Calculated properties

AlCdGaSe2Te2 (C2) | r2SCAN | lowest zone-center optical phonon frequency (negative if imaginary) 53.50 cm⁻¹ | average electronic part of the relative permittivity 6.877 | orientationally averaged refractive index in the long-wavelength limit 2.623
wurtzite silicon carbide, +1.5% biaxial strain in the (11-20) plane | PBEsol | lowest zone-center optical phonon frequency (negative if imaginary) 251.7 cm⁻¹ | mean κ_lat (T = 300 K) 387.6 W/(m K) | lattice thermal conductivity perpendicular to the c axis at 300 K 409.1 W/(m K) | phonon thermal conductivity along the c-axis at 300 K 344.6 W/(m K) | average κ_L at 300 K (isotopically pure) 433.9 W/(m K); vs measured: unstrained SiC (6H, P63mc): thermal conductivity 273 W/(m K) (single crystal, along c, 300 K, semi-insulating); unstrained SiC (hexagonal (listed as wurtzite), P63mc): thermal conductivity 4.9 W/(cm K); unstrained SiC (α, P63mc): thermal conductivity 490 W/(m K) (in the basal plane)
Cu5Sn (C2) | PET-OMAD-S (machine-learned potential) | lowest zone-center optical phonon frequency (negative if imaginary) 86.15 cm⁻¹
Sb4S5 (P21) | r²SCAN+D3(BJ) | lowest zone-center optical phonon frequency (negative if imaginary) 24.35 cm⁻¹
Fe9ScY2 (R-3m) | SevenNet-0 (machine-learned potential) | lowest zone-center optical phonon frequency (negative if imaginary) 90.30 cm⁻¹
BiCs2LaS4 (P2/m) | PBEsol | lowest zone-center optical phonon frequency (negative if imaginary) 32.16 cm⁻¹ | average electronic part of the relative permittivity 6.180 | orientationally averaged refractive index in the long-wavelength limit 2.486
Hf3SSe5 (P31m) | MACE-MPA-0+D3(BJ) (machine-learned potential) | lowest zone-center optical phonon frequency (negative if imaginary) 53.86 cm⁻¹
InKO2 (P-3m1) | r2SCAN | lowest zone-center optical phonon frequency (negative if imaginary) 80.13 cm⁻¹ | mean κ_lat (T = 300 K) 11.43 W/(m K) | lattice thermal conductivity perpendicular to the c axis at 300 K 13.48 W/(m K) | phonon thermal conductivity along the c-axis at 300 K 7.325 W/(m K) | average κ_L at 300 K (isotopically pure) 11.49 W/(m K)
CuHgNaSe4Sn (I-4) | SevenNet-0 (machine-learned potential) | lowest zone-center optical phonon frequency (negative if imaginary) 25.37 cm⁻¹
Cd4SSe2Te (P-4m2), at 2 GPa | PET-OMAD-S (machine-learned potential) | lowest zone-center optical phonon frequency (negative if imaginary) 26.11 cm⁻¹
AsGaInN (Pm) | PBEsol | lowest zone-center optical phonon frequency (negative if imaginary) 39.15 cm⁻¹
lanthanum lutetium oxide (P63/mmc) | PBEsol | lowest zone-center optical phonon frequency (negative if imaginary) 57.39 cm⁻¹ | average electronic part of the relative permittivity 4.291 | orientationally averaged refractive index in the long-wavelength limit 2.071 | birefringence n_∥ − n_⊥ relative to the optic axis -0.036